DFT-r2SCAN gives Ba2AgZn3 (space group Fmmm) an EFG Vzz (Ag) of 10.9 ×10²¹ V/m² and an EFG asymmetry parameter η at the Ag site of 0.03.